Calculated properties

We ran r2SCAN on Ca2Sb2O7 (space group Fd-3m) and found that its minimum Sb–O interatomic distance is 1.98 Å and its minimum Ca–O interatomic distance is 2.24 Å. When V_Br in LaSbS₂Br₂ (space group P2₁/c) (site 4e at 0.42 0.12 0.37, in the growth that favours it most) is calculated with r²SCAN+rVV10 with HSE06 band edges (remark: further charges may be stable), the formation energy in the +1 charge state with the Fermi level at the valence band maximum is -0.47 eV, the formation energy in the 0 charge state with the Fermi level at the valence band maximum is 1.74 eV and the formation energy in the -1 charge state with the Fermi level at the valence band maximum is 4.09 eV.